First-principles data

Sn4ZnAlIn4Mg2 (I222) / hybrid DFT (HSE06) (remark: doubtful: it includes the strain energy of another functional's geometry) / MgIn2ZnSn2–MgIn2AlSn2 mixing energy (Ibam endmembers as reference) 1.194 meV/atom